Computed values

r2SCAN+U gives Ge3MoF9 in Cc an elastic constant C46 of -4.1 GPa.
DFT-r2SCAN gives AlRuHf in Cmcm, #63 an elastic constant C11 of 284 GPa, an elastic constant C12 of 157 GPa, an elastic constant C13 of 112 GPa, an elastic constant C22 of 243 GPa, an elastic constant C23 of 97.5 GPa and an elastic constant C33 of 299 GPa.
r2SCAN+U gives GaFe2Ba3O9 in P-3m1, #164 an elastic constant C11 of 264 GPa, an elastic constant C12 of 86.3 GPa, an elastic constant C13 of 76.2 GPa, an elastic constant C33 of 279 GPa, an elastic constant C44 of 78.1 GPa and an elastic constant C14 of 17.7 GPa.
DFT-r2SCAN gives Zn2PtNiZr2Mg2 in P-4m2, #115 an elastic constant C11 of 192 GPa, an elastic constant C12 of 61.1 GPa, an elastic constant C13 of 98.8 GPa, an elastic constant C33 of 160 GPa, an elastic constant C44 of 66.9 GPa and an elastic constant C66 of 30.7 GPa.